DFT results

1. Fe1 Hf2 Mn1 in P4/mmm: r2SCAN resistivity times mean free path along worst axis 8.14 ×10⁻¹⁶ Ω m², spin polarisation of current 28 %
2. C6 La1 Y2 in C2/m: r2SCAN resistivity times mean free path along worst axis 14.5 ×10⁻¹⁶ Ω m²
3. As1 B2 Nb5 in I4/mcm: r2SCAN resistivity times mean free path along worst axis 25.5 ×10⁻¹⁶ Ω m²
4. Ca5Bi2As2 in Cmce: r²SCAN+rVV10 resistivity times mean free path along worst axis 84.5 ×10⁻¹⁶ Ω m²
5. Ni1 Sc1 Sn1 in Pnma: r2SCAN resistivity times mean free path along worst axis 28.1 ×10⁻¹⁶ Ω m²
6. Au1 N2 Sc3 in P63/mmc: r2SCAN resistivity times mean free path along worst axis 28.4 ×10⁻¹⁶ Ω m², spin polarisation of current -8 %
7. Ga1 Ni1 Rh1 Ti1 in I-4m2: r2SCAN resistivity times mean free path along worst axis 59.8 ×10⁻¹⁶ Ω m²
8. Ca2Ni3IrSi4 in P-4m2: r2SCAN resistivity times mean free path along worst axis 50.6 ×10⁻¹⁶ Ω m²
9. Ni2 Rh1 Y6 in Immm: r2SCAN resistivity times mean free path along worst axis 44.6 ×10⁻¹⁶ Ω m²
10. C1 Ge3 La5 in P63/mcm: r2SCAN resistivity times mean free path along worst axis 67.7 ×10⁻¹⁶ Ω m²
11. Ba1 Mg3 Sn3 in P21/m: r2SCAN resistivity times mean free path along worst axis 228 ×10⁻¹⁶ Ω m²
12. La4 N2 P1 Sb2 in C2/m: r²SCAN+rVV10 resistivity times mean free path along worst axis 176 ×10⁻¹⁶ Ω m²